Calculated properties

* SnNiRe (space group P-43m), pressurized to 10 GPa: r2SCAN volume 15.9 Å³/atom